Al₂Se₂S in Imm2; r2SCAN+rVV10; u_rms(S) along a at 298 K 0.140 Å; square root of the b-axis mean-square displacement of S at 298 K 0.101 Å; square root of the c-axis mean-square displacement (MSD) of S at 298 K 0.099 Å
PbErCuSe3 in Pnma; DFT-r2SCAN; u_rms(Pb) along a at 298 K 0.198 Å; square root of the b-axis mean-square displacement of Pb at 298 K 0.179 Å; square root of the c-axis mean-square displacement (MSD) of Pb at 298 K 0.152 Å; u_rms(Er) along a at 298 K 0.096 Å; square root of the b-axis mean-square displacement of Er at 298 K 0.086 Å; square root of the c-axis mean-square displacement (MSD) of Er at 298 K 0.108 Å
CdGeN2 in Pna21; DFT-r2SCAN; u_rms(Cd) along a at 298 K 0.081 Å; square root of the b-axis mean-square displacement of Cd at 298 K 0.076 Å; square root of the c-axis mean-square displacement (MSD) of Cd at 298 K 0.079 Å; u_rms(Ge) along a at 298 K 0.059 Å; square root of the b-axis mean-square displacement of Ge at 298 K 0.058 Å; square root of the c-axis mean-square displacement (MSD) of Ge at 298 K 0.058 Å
Si2BAs in I-42d; DFT-r2SCAN; square root of the c-axis mean-square displacement (MSD) of Si at 298 K 0.067 Å; rms vibrational amplitude of silicon in a direction perpendicular to c at 298 K 0.067 Å; square root of the c-axis mean-square displacement (MSD) of B at 298 K 0.068 Å; rms vibrational amplitude of boron in a direction perpendicular to c at 298 K 0.071 Å; square root of the c-axis mean-square displacement (MSD) of As at 298 K 0.066 Å; rms vibrational amplitude of arsenic in a direction perpendicular to c at 298 K 0.064 Å
AlNiNd in P6̄2m; DFT-r2SCAN; square root of the c-axis mean-square displacement (MSD) of Nd at 298 K 0.090 Å; rms vibrational amplitude of neodymium in a direction perpendicular to c at 298 K 0.086 Å; square root of the c-axis mean-square displacement (MSD) of Ni at 298 K 0.087 Å; rms vibrational amplitude of nickel in a direction perpendicular to c at 298 K 0.109 Å; square root of the c-axis mean-square displacement (MSD) of Al at 298 K 0.086 Å; rms vibrational amplitude of aluminum in a direction perpendicular to c at 298 K 0.092 Å
Al₂AuCuTe₄ in I4̄; r2SCAN+rVV10; square root of the c-axis mean-square displacement (MSD) of Cu at 298 K 0.137 Å; rms vibrational amplitude of copper in a direction perpendicular to c at 298 K 0.137 Å; square root of the c-axis mean-square displacement (MSD) of Au at 298 K 0.163 Å; rms vibrational amplitude of gold in a direction perpendicular to c at 298 K 0.172 Å; square root of the c-axis mean-square displacement (MSD) of Al at 298 K 0.109 Å; rms vibrational amplitude of aluminum in a direction perpendicular to c at 298 K 0.112 Å
PbRb₄Br₆ in R3̄c; r2SCAN+rVV10; square root of the c-axis mean-square displacement (MSD) of Rb at 298 K 0.169 Å; rms vibrational amplitude of rubidium in a direction perpendicular to c at 298 K 0.183 Å; square root of the c-axis mean-square displacement (MSD) of Pb at 298 K 0.133 Å; rms vibrational amplitude of lead in a direction perpendicular to c at 298 K 0.141 Å; square root of the c-axis mean-square displacement (MSD) of Br at 298 K 0.167 Å; rms vibrational amplitude of bromine in a direction perpendicular to c at 298 K 0.174 Å
NaZnP in P4/nmm; DFT-r2SCAN; square root of the c-axis mean-square displacement (MSD) of Na at 298 K 0.122 Å; rms vibrational amplitude of sodium in a direction perpendicular to c at 298 K 0.136 Å; square root of the c-axis mean-square displacement (MSD) of Zn at 298 K 0.111 Å; rms vibrational amplitude of zinc in a direction perpendicular to c at 298 K 0.100 Å; square root of the c-axis mean-square displacement (MSD) of P at 298 K 0.093 Å; rms vibrational amplitude of phosphorus in a direction perpendicular to c at 298 K 0.093 Å
As₂SeS₂ in P2₁/c; r2SCAN+rVV10; u_rms(As) along a at 298 K 0.136 Å; square root of the b-axis mean-square displacement of As at 298 K 0.125 Å; square root of the c-axis mean-square displacement (MSD) of As at 298 K 0.111 Å; u_rms(Se) along a at 298 K 0.145 Å; square root of the b-axis mean-square displacement of Se at 298 K 0.116 Å; square root of the c-axis mean-square displacement (MSD) of Se at 298 K 0.119 Å
NbTlOBr₄ in C2; r2SCAN+rVV10; u_rms(O) along a at 298 K 0.147 Å; square root of the b-axis mean-square displacement of O at 298 K 0.083 Å; square root of the c-axis mean-square displacement (MSD) of O at 298 K 0.141 Å; u_rms(Br) along a at 298 K 0.136 Å; square root of the b-axis mean-square displacement of Br at 298 K 0.145 Å; square root of the c-axis mean-square displacement (MSD) of Br at 298 K 0.134 Å
MnBaLiO₃ in Cmcm; r2SCAN+U; u_rms(Li) along a at 298 K 0.119 Å; square root of the b-axis mean-square displacement of Li at 298 K 0.098 Å; square root of the c-axis mean-square displacement (MSD) of Li at 298 K 0.122 Å; u_rms(Ba) along a at 298 K 0.088 Å; square root of the b-axis mean-square displacement of Ba at 298 K 0.100 Å; square root of the c-axis mean-square displacement (MSD) of Ba at 298 K 0.099 Å
β-indium(III) sulfide; DFT-r2SCAN; square root of the c-axis mean-square displacement (MSD) of In at 298 K 0.109 Å; rms vibrational amplitude of indium in a direction perpendicular to c at 298 K 0.113 Å; square root of the c-axis mean-square displacement (MSD) of S at 298 K 0.102 Å; rms vibrational amplitude of sulfur in a direction perpendicular to c at 298 K 0.104 Å